Computed values

formula & symmetry & functional & result \\
\hline
orthorhombic Fe₂₄LiK₆S₂₆Cl & Pmm2, No. 25 & r2SCAN & magnetic Curie temperature 439 K; magnetic transition temperature from mean-field theory (MFT) 1400 K; Weiss temperature θW -122 K \\
CdGaWO5 & C2/c & r2SCAN+U & magnetic Curie temperature 19 K; magnetic transition temperature from mean-field theory (MFT) 43 K; Weiss temperature θW 43 K; width of the magnon spectrum 45 meV; spin-wave stiffness 40 meV Å²; exchange constant A 0.15 pJ/m \\
orthorhombic Ga₂Cu₃Ti₃ & Pmmm, No. 47 & r2SCAN & magnetic Curie temperature 149 K; magnetic transition temperature from mean-field theory (MFT) 334 K; Weiss temperature θW 317 K; width of the magnon spectrum 509 meV \\
MgTa4Ru5 & P4/mmm & r2SCAN & magnetic Curie temperature 134 K; magnetic transition temperature from mean-field theory (MFT) 215 K; Weiss temperature θW 196 K; width of the magnon spectrum 318 meV \\
triclinic VSnMg₂O₆ & P1, No. 1 & r2SCAN+U & magnetic Curie temperature 12 K; magnetic transition temperature from mean-field theory (MFT) 15 K; Weiss temperature θW 15 K; width of the magnon spectrum 12 meV; spin-wave stiffness 37 meV Å²; exchange constant A 0.14 pJ/m \\
rhombohedral CrTl₂RbBr₆ & R-3, No. 148 & r2SCAN+U+rVV10 & magnetic Curie temperature 4.6 K; magnetic transition temperature from mean-field theory (MFT) 6.1 K; Weiss temperature θW 6.1 K; width of the magnon spectrum 1.9 meV; spin-wave stiffness 9.2 meV Å²; exchange constant A 0.03 pJ/m \\
rhombohedral ReSrBa₂O₆ & R-3, No. 148 & r2SCAN & magnetic Curie temperature 42 K; magnetic transition temperature from mean-field theory (MFT) 72 K; Weiss temperature θW 72 K; width of the magnon spectrum 77 meV \\
tetragonal BiAg₄F₁₀ & I4/m, No. 87 & r2SCAN & magnetic Curie temperature 127 K; magnetic transition temperature from mean-field theory (MFT) 184 K; Weiss temperature θW 184 K; width of the magnon spectrum 199 meV \\
monoclinic V₃CrLi₂O₈ & C2/c, No. 15 & r2SCAN+U & magnetic Curie temperature 89 K; magnetic transition temperature from mean-field theory (MFT) 195 K; Weiss temperature θW -21 K; width of the magnon spectrum 155 meV; spin-wave stiffness 366 meV Å²; exchange constant A 1.0 pJ/m \\
rhombohedral SnFeCo₂O₆ & R3, No. 146 & r2SCAN & magnetic Curie temperature 184 K; magnetic transition temperature from mean-field theory (MFT) 262 K; Weiss temperature θW -198 K; width of the magnon spectrum 60 meV; spin-wave stiffness 340 meV Å²; exchange constant A 2.6 pJ/m \\
tetragonal TiMnO₄ & I-4m2, No. 119 & r2SCAN+U & magnetic Curie temperature 101 K; magnetic transition temperature from mean-field theory (MFT) 174 K; Weiss temperature θW 174 K; width of the magnon spectrum 61 meV; spin-wave stiffness 47 meV Å²; exchange constant A 0.87 pJ/m \\
monoclinic CrPdLi₄O₆ & C2, No. 5 & r2SCAN & magnetic Curie temperature 17 K; magnetic transition temperature from mean-field theory (MFT) 26 K; Weiss temperature θW 26 K; width of the magnon spectrum 10 meV; spin-wave stiffness 19 meV Å²; exchange constant A 0.15 pJ/m \\
Mn2ZrSe4 & P4122 & r2SCAN & magnetic Curie temperature 129 K; magnetic transition temperature from mean-field theory (MFT) 214 K; Weiss temperature θW -314 K; width of the magnon spectrum 24 meV \\
tetragonal ZnPdCoTi & P4mm, No. 99 & r2SCAN & magnetic Curie temperature 290 K; magnetic transition temperature from mean-field theory (MFT) 359 K; Weiss temperature θW 359 K; width of the magnon spectrum 302 meV \\
monoclinic Ti₂YCaO₆ & Pc, No. 7 & r2SCAN+U & magnetic Curie temperature 19 K; magnetic transition temperature from mean-field theory (MFT) 24 K; Weiss temperature θW 24 K; width of the magnon spectrum 18 meV; spin-wave stiffness 67 meV Å²; exchange constant A 0.24 pJ/m \\
rhombohedral Ni₂Ra₂FrF₉ & R3m, No. 160 & r2SCAN+U & magnetic Curie temperature 30 K; magnetic transition temperature from mean-field theory (MFT) 84 K; Weiss temperature θW -88 K; width of the magnon spectrum 22 meV \\
triclinic Ni₄Bi₃LaO₁₂ & P1, No. 1 & r2SCAN & magnetic Curie temperature 286 K; magnetic transition temperature from mean-field theory (MFT) 397 K; Weiss temperature θW -376 K; width of the magnon spectrum 123 meV \\
rhombohedral Cr₄MgCu₂S₈ & R-3m, No. 166 & r2SCAN & magnetic Curie temperature 52 K; magnetic transition temperature from mean-field theory (MFT) 130 K; Weiss temperature θW 121 K \\
rhombohedral W₂NiLa₂Ba₂O₁₂ & R-3m, No. 166 & r2SCAN+U & magnetic Curie temperature 0.51 K; magnetic transition temperature from mean-field theory (MFT) 1.1 K; Weiss temperature θW 1.1 K; width of the magnon spectrum 0.42 meV \\
tetragonal MoNbMgO₆ & P4₂nm, No. 102 & r2SCAN+U & magnetic Curie temperature 6.0 K; magnetic transition temperature from mean-field theory (MFT) 8.7 K; Weiss temperature θW 8.7 K; width of the magnon spectrum 8.4 meV; spin-wave stiffness 19 meV Å²; exchange constant A 0.08 pJ/m \\
trigonal Cr₃SeI₄Cl₃ & P3m1, No. 156 & r2SCAN+U+rVV10 & magnetic Curie temperature 81 K; magnetic transition temperature from mean-field theory (MFT) 231 K; Weiss temperature θW 231 K; width of the magnon spectrum 60 meV \\
MnRh2O6 & P42/mnm & r2SCAN & magnetic Curie temperature 225 K; magnetic transition temperature from mean-field theory (MFT) 269 K; Weiss temperature θW 269 K; width of the magnon spectrum 73 meV \\
triclinic V₃Ba₂F₁₂ & P-1, No. 2 & r2SCAN+U & magnetic Curie temperature 24 K; magnetic transition temperature from mean-field theory (MFT) 145 K; Weiss temperature θW 137 K; width of the magnon spectrum 64 meV; spin-wave stiffness 12 meV Å²; exchange constant A 0.15 pJ/m \\
tetragonal MoV₂O₆ & P4₂/mnm, No. 136 & r2SCAN & magnetic Curie temperature 452 K; magnetic transition temperature from mean-field theory (MFT) 529 K; Weiss temperature θW 529 K; width of the magnon spectrum 202 meV \\